Compound  Space group  System  Method  Result
ZrTiGe₂O₈  Immm  pressurized to 10 GPa  rigid-ion Morse (force field)  volume 10.2 Å3/atom
Cm₂AsSe  R-3m  -  r2SCAN+rVV10  shortest Cm–As bond length 2.90 Å; shortest Cm–Se bond length 2.98 Å
GaBNP  P3m1  -3% biaxial strain in the (10-10) plane  GGA-PBEsol  E(ε) − E(0) 30.36 meV per atom; mean in-plane stress (negative in compression) -14.14 GPa
MgSc₃Pd₂  P4/mmm  (110) surface, 11.9 Å thin film  r2SCAN+D3(BJ)-ATM  work function 3.66 eV
IrWO₆  R-3  -  r²SCAN  heat of formation -1.40 eV atom⁻¹
Na₂PbNiO₄  P2/m  -  r2SCAN+U  heat of formation -1.46 eV atom⁻¹
YSc₂In₉  P4/mmm  -  r²SCAN  ħω_p 5.71 eV; Fermi velocity vF (rms) 7.68 ×10⁵ m/s; product of resistivity and mean free path 12.7 ×10⁻¹⁶ Ω m²; plasma frequency along the direction where it is lowest 5.69 eV; ħω_p (max) 5.76 eV; ρ0λ along the best axis 12.7 ×10⁻¹⁶ Ω m²
bcc Nb(110) on a cubic C(100) substrate, lattice match 3  -  -  r2SCAN+rVV10  shortest interfacial contact distance 2.10 Å; interfacial dipole shift -0.564 eV
ThWO₅  P-1  -  r2SCANh  high-frequency dielectric constant 4.55; frequency of the lowest-lying optic mode at the zone centre 69 cm⁻¹; highest optical phonon frequency for q → 0 including the nonanalytic term 950 cm⁻¹
Rb2S3  Cmc21  -  r2SCAN+rVV10  band-gap shift per unit pressure 6.8 meV/GPa; calculated volume deformation potential of the band gap aV -0.13 eV; calculated dE_g^dir/d ln V -0.08 eV; bulk modulus 18.4 GPa
CaRu₂SiP  I4mm  -  PET-OMat-S (machine-learned potential)  arithmetic mean of the Voigt and Reuss shear moduli 75.55 GPa; Young's modulus (Voigt–Reuss–Hill average) 186.7 GPa; elastic tensor component C11 257.4 GPa; elastic tensor component C12 88.43 GPa; elastic tensor component C13 67.72 GPa; elastic tensor component C33 145.5 GPa
K₄La₃NpSe₈  R-3m  -  r2SCAN+rVV10  first-neighbor distance r(Np–Se) 2.97 Å; first-neighbor distance r(La–Se) 3.02 Å; first-neighbor distance r(K–Se) 3.31 Å
BaMgSnSb2  Cmc21  -  r2SCAN+rVV10  volume 32.9 Å3/atom
SrI3  P-1  -  r2SCAN+rVV10  volume 42.6 Å3/atom
CaCoGe2O6  C2/c  -  r2SCAN+U  AFM ordering temperature (TN) 16 K; mean-field estimate of the ordering temperature 22 K; paramagnetic Curie–Weiss temperature -2.2 K; magnon bandwidth W 5.7 meV; max. magnon speed 1.6 km s⁻¹; velocity of the slowest spin waves 0.91 km s⁻¹
Al₂SeSCl₂  Pm  +1.2% uniaxial deformation along [010]  rev-vdW-DF2  average electron effective mass 0.32 m₀